Computed values

With r2SCAN, we obtain for Si substituting for N (next to 2 Ga and 4 Sc) in Sc3GaN4 (Cmmm) (12.5% Si) a ⟨d⟩ from the doped site to its 6 NNs of 2.477 Å and a per-atom volume change ΔV/V0 of 13.89 %.